Simulation summary

NaBe2Ge2 [P4/nmm] | DFT-r2SCAN (remark: doubtful) | electronic DOS in a window of about ±0.2 eV centered on the Fermi energy 0.237 states/eV per atom
RuAgRh2 [P3m1] | vdW-DF2 | electronic DOS in a window of about ±0.2 eV centered on the Fermi energy 1.669 states/eV per atom | average electron speed at the Fermi level 2.503 10⁵ m/s
cubic Laves phase LaIr2 | DFT (LDA) (remark: doubtful) | electronic DOS in a window of about ±0.2 eV centered on the Fermi energy 0.524 states/eV per atom
Ag [Fm-3m] | DFT-PBE | electronic DOS in a window of about ±0.2 eV centered on the Fermi energy 0.271 states/eV per atom | average electron speed at the Fermi level 14.21 10⁵ m/s | intraband plasma frequency ωp (isotropic average) 9.054 eV | orientationally averaged ρλ figure of merit 8.753 10⁻¹⁶ Ω m²; vs experiment: plasma energy = 9.02 eV (Drude fit to optical data)